First-principles data

Calculations on Hf migration by the interstitial mechanism in Y3Al5O12 (space group Ia-3d) (garnet, charge +2) with r2SCAN meta-GGA yield an E$_{mig}$ for 3D diffusion of 2.40 eV.